Calculated properties

We ran r²SCAN+U on Sr3PbNiO6 [R-3c, no. 167] and found that its magnetic moment per atom is 0.00 μ_B/atom. When CuGa2VN4 [Pc, no. 7] is calculated with r2SCAN, the magnetic moment per atom is 0.00 μ_B/atom. We ran r²SCAN+rVV10 on Na2ScHf2As3S2 [I4/mmm, no. 139] and found that its magnetic moment per atom is 0.00 μ_B/atom. When PtAu2S4 [Fmmm, no. 69] is calculated with r²SCAN+rVV10, the magnetic moment per atom is 0.00 μ_B/atom.